BaBiO4B in Pnma (T/K = 600) was studied in r²SCAN, where its lattice thermal conductivity equals 1.3 W/(m K), its isotopically pure lattice thermal conductivity equals 1.4 W/(m K), its lattice thermal conductivity in 100 nm grains equals 1.2 W/(m K), its lattice thermal diffusivity equals 0.56 mm²/s, its isochoric heat capacity equals 2.39 MJ/(m³ K) and its heat capacity weighted anharmonic linewidth percent of frequency equals 6.5. GeNb2O6 in Cc (T/K = 300) was studied in r²SCAN, where its lattice thermal conductivity equals 4.3 W/(m K), its isotopically pure lattice thermal conductivity equals 4.3 W/(m K), its lattice thermal conductivity in 100 nm grains equals 3.0 W/(m K), its lattice thermal diffusivity equals 1.7 mm²/s, its isochoric heat capacity equals 2.51 MJ/(m³ K) and its heat capacity weighted anharmonic linewidth percent of frequency equals 2.6. Within r2SCAN+rVV10, Zr2SeS3 in Pmn21 (at 300 K) is found to have a lattice thermal conductivity of 7.4 W/(m K), an isotopically pure lattice thermal conductivity of 7.5 W/(m K), a lattice thermal conductivity in 100 nm grains of 4.2 W/(m K), a lattice thermal diffusivity of 4.7 mm²/s, an isochoric heat capacity of 1.59 MJ/(m³ K) and a heat capacity weighted anharmonic linewidth percent of frequency of 3.8. titanite-type CaSi2O5 in C2/c (at 300 K) was studied in r²SCAN, where its lattice thermal conductivity equals 11 W/(m K), its isotopically pure lattice thermal conductivity equals 11 W/(m K), its lattice thermal conductivity in 100 nm grains equals 7.5 W/(m K), its lattice thermal diffusivity equals 4.3 mm²/s, its isochoric heat capacity equals 2.62 MJ/(m³ K) and its heat capacity weighted anharmonic linewidth percent of frequency equals 1.3. Al2Si2O7 in C2/c (at 600 K) was studied in r²SCAN, where its lattice thermal conductivity equals 9.6 W/(m K), its isotopically pure lattice thermal conductivity equals 9.6 W/(m K), its lattice thermal conductivity in 100 nm grains equals 6.5 W/(m K), its lattice thermal diffusivity equals 2.9 mm²/s, its isochoric heat capacity equals 3.35 MJ/(m³ K) and its heat capacity weighted anharmonic linewidth percent of frequency equals 1.8. Within r²SCAN, VS in P63/mmc (T/K = 300) is found to have a lattice thermal conductivity (a) of 22 W/(m K), a lattice thermal conductivity (b) of 22 W/(m K) and a lattice thermal conductivity (c) of 26 W/(m K). Within r²SCAN, NbPrO4 in C2/c (T/K = 600) is found to have a lattice thermal conductivity of 2.0 W/(m K), an isotopically pure lattice thermal conductivity of 2.0 W/(m K), a lattice thermal conductivity in 100 nm grains of 1.8 W/(m K), a lattice thermal diffusivity of 0.72 mm²/s, an isochoric heat capacity of 2.80 MJ/(m³ K) and a heat capacity weighted anharmonic linewidth percent of frequency of 6.3. CuAg3F8 in R-3m (T/K = 300) was studied in r²SCAN (remark: metallic, and in good metals electrons carry most of the heat; the lattice part leaves out scattering by electrons, so may be too high), where its lattice thermal conductivity equals 2.6 W/(m K), its isotopically pure lattice thermal conductivity equals 2.6 W/(m K), its lattice thermal conductivity in 100 nm grains equals 2.3 W/(m K), its lattice thermal diffusivity equals 0.89 mm²/s, its isochoric heat capacity equals 2.91 MJ/(m³ K) and its heat capacity weighted anharmonic linewidth percent of frequency equals 4.3.